formula  symmetry  functional  calculated smallest valence-to-conduction band gap at the same k-point [eV]
CdHgZn2Te4  Pm, #6  TASK  1.371